Calculated properties

DFT-r2SCAN run on Sc₄CuC₂ (Cmcm, No. 63) finished: resistivity times mean free path along worst axis = 73.8 ×10⁻¹⁶ Ω m²
DFT-HSE06 run on hexagonal La2O3 (P-3m1), interstitial N (remark: further charges may be stable) finished: transition level above valence band (+3/+2) = 1.15 eV, transition level below conduction band (+3/+2) = 4.12 eV, transition level above valence band (+2/+1) = 1.66 eV, transition level below conduction band (+2/+1) = 3.62 eV, transition level above valence band (+1/0) = 2.17 eV, transition level below conduction band (+1/0) = 3.11 eV
r2SCAN with HSE06 band edges run on B-type scandium sesquioxide, Zr(Sc), 4i, frac. coords. 0.14 0 0.49, growth conditions minimizing the defect's E_form (remark: further charges may be stable) finished: formation energy with Fermi level in mid gap = -1.47 eV
DFT-r2SCAN run on LaTa₂Co₉ (R3̄m, No. 166) finished: electrons per atom (filled shells, Co 3d) = 7.7, band centre from the Fermi level (filled shells, Co 3d) = -2.66 eV